NaBS2 (11-20) [R-3c, rhombohedral], outermost layer Na2S, subsurface S, from the bulk band edges
functional: r2SCAN
VBM depth below vacuum: 4.7 eV

intermetallic MgPtAl5 [P4/mmm, tetragonal], Ga atom occupying an Al lattice site (Ga_{Al}) (11-fold site), 1 of 20 replaced
functional: AM05
D(E) averaged from about 0.4 eV below to about 0.4 eV above E_F: 0.338 states/eV per atom

amorphous Si-Zr-O (cation ratio Si:Zr = 76:24)
functional: r2SCAN+rVV10
remark: a learned potential made the glass
density (d): 2.845 g/cm^3
Young's modulus: 65.165 GPa
average coordination number of the cations: 4.342
mean bond distance: 1.750 angstrom
formation energy: -3.090 eV/atom

niobium oxide (Nb6O) [C2/m, monoclinic]
functional: r2SCAN
bare Drude plasma energy: 3.84 eV
minimum unscreened plasma energy over polarizations: 3.22 eV
lowest plasmon energy ħω_pl: 10.10 eV
−ε_1/ε_2 at 633 nm: 0.06
solar-weighted absorptance of an optically thick sample: 38 %
visible light transmission (VLT) through a 10 nm film: 18 %

magnesium gallium tin nitride (MgGa2SnN4) [I-42m, tetragonal]
functional: r2SCAN
formation energy: -0.5 eV/atom

cesium potassium sodium antimonide (CsKNaSb) [P-3m1, trigonal], 300 K
functional: r2SCAN+rVV10
median mean free path (MFP) of heat-conducting phonons: 15 nm
median group velocity of heat-carrying phonons: 1.5 km/s
median lifetime of heat-carrying phonons: 9.2 ps

magnesium chromium antimonide (Mg14CrSb) [P-6m2, hexagonal]
functional: r2SCAN
largest spin magnetic moment in an atom-centered sphere: 4.09 μ_B

intermetallic TiAgZnIn [P4mm, tetragonal]
functional: r2SCAN
elastic stiffness constant C11: 167 GPa
elastic stiffness constant C12: 63.0 GPa
elastic stiffness constant C13: 78.2 GPa
elastic stiffness constant C33: 137 GPa
elastic stiffness constant C44: 54.0 GPa
elastic stiffness constant C66: 43.4 GPa

Cu2CdGeS2Se2 [Fmm2]
functional: LDA
remark: doubtful: it includes the strain energy of another functional's geometry
formation energy: -0.3 eV/atom

intermetallic NiPt5Ga2 [Pbam, orthorhombic]
functional: r2SCAN
magnetic polarization J: 0.14 T
spin polarization ratio at the Fermi level: -24 %

Cs2KMnCl6 [I4/mmm]
functional: r2SCAN+U+rVV10
EFG tensor eigenvalue V_zz for Cs: 2.20 ×10²¹ V/m²
η_Q(Cs): 0.00
size of the Cs NMR quadrupolar coupling C_Q: 0.182 MHz
highest zero-field quadrupole resonance frequency of the Cs nuclei: 0.039 MHz
EFG tensor eigenvalue V_zz for K: -1.58 ×10²¹ V/m²
η_Q(K): 0.00

dysprosium gold antimonide (Dy3Au3Sb4) [I-43d, cubic], 600 K
functional: r2SCAN
50% thermal conductivity accumulation frequency: 24 cm⁻¹
90% thermal conductivity accumulation frequency: 68 cm⁻¹

stannite-type Cu2CoSiS4, 600 K
functional: r2SCAN
50% thermal conductivity accumulation frequency at 100 nm grain size: 54 cm⁻¹
90% thermal conductivity accumulation frequency at 100 nm grain size: 118 cm⁻¹

lithium strontium iodide (Li2SrI4) [C2/m, monoclinic]
functional: r2SCAN+rVV10
formation energy: -1.6 eV/atom

chalcopyrite ZnSiP2, ε_biax = -1.6% in the (110) plane
functional: GW (G0W0@r2SCAN)
calculated direct band gap: 1.865 eV
experiment: unstrained ZnSiP2 (I-42d): smallest direct gap 2.96 eV (300 K, electroreflectance)

radium nitride (RaN2) [C2/c, monoclinic]
functional: HSEsol
average volume per atom: 19 Å³ per atom

L10 TiRh
functional: vdW-DF3-opt2
formation energy: -0.8 eV/atom
experiment: TiRh (phase not stated): formation enthalpy -143 kJ/mol (calorimetry at 1400 K, high-temperature mixing calorimetry)

BiPt5Se3 [Pc]
functional: r2SCAN
average volume per atom: 20 Å³ per atom

cesium sodium thallium fluoride (Cs2NaTlF6) [Fm-3m, cubic], mobile holes (h⁺)
functional: r2SCAN + SOC
remark: The holes are so heavy that they may hop rather than move in bands, which the calculation assumes
max. power factor/τ (T = 300 K): 14 ×10¹⁰ W/(m K² s)
max. power factor/τ (T = 600 K): 17 ×10¹⁰ W/(m K² s)
max. power factor/τ (T = 900 K): 18 ×10¹⁰ W/(m K² s)

scandium zirconium copper silicide (Sc2ZrCu4Si4) [Immm, orthorhombic]
functional: r2SCAN
real part ε_1 of the complex permittivity for 633 nm light: 12
imaginary part of the dielectric constant at a wavelength of 633 nm: 19

Fe4Pt5Zn [P4/mmm]
functional: r2SCAN
imaginary part of the dielectric constant due to interband transitions at 3 eV: 16
imaginary part of the dielectric constant due to interband transitions at 5 eV: 6.5

Na4H3Cl [R-3m, rhombohedral]
functional: r2SCAN
minimum sodium–hydrogen bond distance d_min: 2.48 angstrom
minimum sodium–chlorine bond distance d_min: 2.71 angstrom

LaAgSb [P-6m2]
functional: PET-MAD-S 1.6 (machine-learned potential)
frequency of the lowest Γ-point optical mode (negative values denote imaginary frequencies): 32.82 cm⁻¹

amorphous hafnium aluminum lanthanum oxide (Al/(Hf+Al+La) = 0.34, La/(Hf+Al+La) = 0.15)
functional: r2SCAN+rVV10
remark: a learned potential made the glass
constant-volume specific heat (harmonic approximation, 500 K): 0.406 kJ/(kg K)
constant-volume specific heat (harmonic approximation, 600 K): 0.421 kJ/(kg K)

La2W2N5H [Amm2]
functional: r2SCAN
theoretical density: 9.53 g/cm^3
formation energy with respect to competing phases: -1 meV per atom
E_coh: 6.13 eV/atom
density of states at the Fermi energy: 0.25 per eV per atom

silver bismuth indium selenide (AgBi2InSe5) [Cmc2_1, orthorhombic]
functional: r2SCAN+rVV10 shifted to the HSE06 gap
refractive index n (λ → ∞): 3.36
high-frequency dielectric constant: 11.3
n(589 nm): 4.25
double refraction at long wavelengths: 0.218
optical anisotropy Δn (589 nm): 0.365
E_onset (direct absorption, α = 1/μm): 1.85 eV

TaRuAs [F-43m], Sn on As's site
functional: r2SCAN with HSE06 band edges
ε(0/-) − E_v: 0.01 eV
E_c − ε(0/-): 1.32 eV

diopside (CaMgSi2O6)
functional: r2SCAN
minimum silicon–oxygen bond distance d_min: 1.59 angstrom
minimum magnesium–oxygen bond distance d_min: 2.05 angstrom
minimum calcium–oxygen bond distance d_min: 2.34 angstrom

intermetallic Pt8NiPd [P4/m, tetragonal], ε_biax = -0.8% in the (001) plane
functional: PBEsol
remark: without LO-TO splitting
top zone-centre optical mode: 206 cm⁻¹

ruthenium iridium oxide (RuIr2O6) [P4_2/mnm, tetragonal]
functional: r2SCAN
largest local moment: 0.55 μ_B
magnetic polarization J: 0.03 T
magnitude of the spin polarization at the Fermi level: 3 %
E(lowest non-FM order) − E(FM): 11 meV per magnetic atom

orthorhombic Bi2SiO5 [Cmc2_1, orthorhombic], O vacancy (V_{O}), at (0.25, 0.49, 0.22) on the 8b Wyckoff position
functional: r2SCAN with HSE06 band edges
remark: further charges may be stable
ε(2+/0) − E_v: 2.57 eV
E_c − ε(2+/0): 1.45 eV

calcium aluminum oxide (Ca3Al2O6) [I4/mmm, tetragonal], Al self-interstitial (Al_{i})
functional: r2SCAN with HSE06 band edges
remark: further charges may be stable
emission linewidth at 300 K for hole capture by the +2 charge state: 0.74 eV